Computed values

According to vdW-DF3-opt2, NO3Cl (space group P21) has a volume of the unit cell (Z = 2) of 162.2 Å³.
According to MACE-MPA-0 (machine-learned potential), Fe4PtPdNi2 (space group Cmmm) has a volume of the unit cell (Z = 2) of 205.4 Å³.
At the LAK level, C15 YRh2 shows a volume of the unit cell (24 atoms) of 443.0 Å³.
According to r²SCAN, MgSiO3 (magnesium metasilicate) (space group P2_1/c) has a volume of the unit cell of 835.2 Å³, a number of atoms in the cell of 80 and a volume per atom of 10.44 Å³.
According to PET-OMat-S (machine-learned potential), LiCoOSe (space group R3m) has a volume of the unit cell (hexagonal axes) of 151.4 Å³ and a number of formula units Z of 3.
According to r2SCAN+U, ZnCo15(CO3)16 (space group R-3) has a volume of the unit cell (hexagonal axes) of 2249 Å³, a number of formula units Z of 3 and a volume per atom of 9.370 Å³.
At the LDA level, Ge5C3 (space group P3m1) shows a volume of the unit cell of 117.6 Å³ and a number of formula units Z of 1.
At the PBEsol level, the magnesium zinc sulfide MgZn3S4 (space group P-43m) shows a volume of the unit cell (8 atoms) of 159.7 Å³.
According to PBEsol, CsScMnCl6 (space group P312) has a volume of the unit cell of 280.1 Å³ and a number of atoms in the cell of 9.
According to r2SCAN+rVV10, PuO2(OH)2 (space group C2/m) has a volume of the unit cell of 154.6 Å³, a number of formula units Z of 2 and a volume per atom of 11.04 Å³.
According to r2SCAN+rVV10, PaOICl (space group R3m) has a volume of the unit cell (hexagonal axes, 12 atoms) of 291.0 Å³.
According to MACE-MPA-0 (machine-learned potential), intermetallic LaAgZnGa2 (space group I-4m2) has a volume of the unit cell of 208.8 Å³ and a number of atoms in the cell of 10.
According to RPBE, the cesium mercury tin sulfide Cs2HgSn3S8 (space group P2_12_12_1) (remark: it relaxed far from the starting structure) has a volume of the unit cell of 2214 Å³, a number of atoms in the cell of 56 and a volume per atom of 39.54 Å³.
At the MACE-MPA-0 (machine-learned potential) level, InGa4As4Sb (space group R3m) shows a volume of the unit cell (hexagonal axes) of 784.1 Å³ and a number of atoms in the cell of 30.
According to MACE-MPA-0 (machine-learned potential), CdMg3Se2Te2 (space group R3m) has a volume of the unit cell (hexagonal axes, 24 atoms) of 753.2 Å³.
At the RPBE+SOC level, ScGeSe2I (space group I-4m2) shows a volume of the unit cell of 323.6 Å³ and a number of formula units Z of 2.
At the PET-OMAD-S (machine-learned potential) level, Mg2Cd4SeSTe4 (space group C2) shows a volume of the unit cell (Z = 2) of 662.2 Å³.
At the rev-vdW-DF2 level, the scandium gold fluoride ScAuF4 (space group P4/mmm) shows a volume of the unit cell (Z = 1) of 79.20 Å³.
At the PBEsol level, Nb4CP3 (space group Pmmm) shows a volume of the unit cell of 118.0 Å³ and a number of formula units Z of 1.
According to MACE-MPA-0 (machine-learned potential), B2 CoGa (space group Pm-3m) has a volume of the unit cell of 23.93 Å³, a number of formula units Z of 1 and a volume per atom of 11.97 Å³.
At the rev-vdW-DF2 level, Si3GeO8 (space group R-3) shows a volume of the unit cell (hexagonal axes) of 280.5 Å³ and a number of formula units Z of 3.
At the LDA level, the gallium aluminum antimonide Ga5AlSb6 (space group P3m1) shows a volume of the unit cell (Z = 1) of 335.5 Å³ and a volume per atom of 27.96 Å³.
According to r²SCAN, the gallium yttrium nitride GaY3N4 (space group Pm) has a volume of the unit cell (8 atoms) of 127.6 Å³.
According to r2SCAN+rVV10, RbCuCl3 (rubidium copper trichloride) (space group P6_3/mmc) has a volume of the unit cell of 237.1 Å³ and a number of atoms in the cell of 10.
According to r²SCAN, V4SeS3 (space group P-6m2) has a volume of the unit cell of 131.3 Å³ and a number of formula units Z of 1.
According to r2SCAN+rVV10, BiRh2AsTe2 (space group P2_1) has a volume of the unit cell (Z = 2) of 258.6 Å³.
According to SevenNet-0 (machine-learned potential), γ-trisilicon tetranitride has a volume of the unit cell (Z = 8) of 472.8 Å³ and a volume per atom of 8.443 Å³.
According to r²SCAN, K2NiF4-type Ba2RuO4 (space group I4/mmm) has a volume of the unit cell of 214.5 Å³ and a number of atoms in the cell of 14.
At the PBE level, intermetallic YZnIn (space group Imma) shows a volume of the unit cell of 270.6 Å³ and a number of formula units Z of 4.
At the r2SCAN+rVV10 level, CrSbTe3 (space group Pnma) shows a volume of the unit cell (20 atoms) of 584.6 Å³ and a volume per atom of 29.23 Å³.
According to PET-OMat-S (machine-learned potential), Co4PdPt3 (space group Cm) has a volume of the unit cell of 215.1 Å³ and a number of formula units Z of 2.
According to PET-OMat-S (machine-learned potential), the indium gallium aluminum arsenide InGaAlAs3 (space group Cm) has a volume of the unit cell of 305.9 Å³ and a number of formula units Z of 2.